SnTeS4 (C2/m) by r2SCAN+rVV10 → energy above hull 56 meV/atom, cohesive energy 3.25 eV/atom, density 4.32 g/cm³, formation energy with spin-orbit coupling -0.194 eV/atom
Br (bromine) (P2_1/c) by rev-vdW-DF2 → shear modulus (Hill average) 8.31 GPa, Young's modulus (Hill average) 20.83 GPa, Poisson's ratio (Hill average) 0.253